According to r2SCAN+rVV10 shifted to the HSE06 gap, C₄H₁₁ClSi (space group Pna2₁, No. 33) has a n∞ of 1.58, an electronic contribution to the dielectric constant of 2.49, an index of refraction n for 589 nm light of 1.59, an optical birefringence (λ → ∞) of 0.071, a birefringence Δn at 589 nm of 0.075 and an Abbe number Vd of 56. According to r2SCAN shifted to the HSE06 gap, K₂Os(NO)(NO₂)₂Cl₃ (space group P2₁/m, No. 11) has a n∞ of 1.87, an electronic contribution to the dielectric constant of 3.50, an index of refraction n for 589 nm light of 1.94, an optical birefringence (λ → ∞) of 0.373, a birefringence Δn at 589 nm of 0.432 and an Abbe number Vd of 16.